Calculated properties

formula, space group, case, method, result
monoclinic Nb3As4, "Cm, No. 8", -, r2SCAN+rVV10, E_f -0.56 eV/atom
orthorhombic VZr2HfS8, "C222, No. 21", -, MACE-MPA-0 (machine-learned potential), E_f -1.18 eV/atom
tetragonal CaBaSi, "P4/nmm, No. 129", hole carriers, HSE06 + spin-orbit coupling, highest power factor normalised by the relaxation time at 300 K 10 ×10¹⁰ W/(m K² s); highest power factor normalised by the relaxation time at 600 K 26 ×10¹⁰ W/(m K² s); highest power factor normalised by the relaxation time at 900 K 48 ×10¹⁰ W/(m K² s)
tetragonal AgPd3Ba2Ge4, "P-4m2, No. 115", -, r2SCAN, compression modulus 78 GPa
tetragonal V2Ti(110) slab, "I4/mmm, No. 139", t_film = 8.6 Å, HSE06, work function Φ 4.74 eV
tetragonal GaSr2SbO6, "I4/m, No. 87", "Ho dopant on a Sr site, defect formation energy minimized over growth conditions", r2SCAN with HSE06 band edges, formation energy with the Fermi level at midgap 0.20 eV
Y3Mg3PtZn2, P-62m, "(11-20) surface, ending in 2 Mg over PtZn2", r2SCAN, work function Φ 3.60 eV
Cs3Sn2Cl7, I4/mmm, -, r2SCAN+rVV10, electric field gradient Vzz at Sn -0.63 ×10²¹ V/m²; EFG asymmetry (Sn) 0.00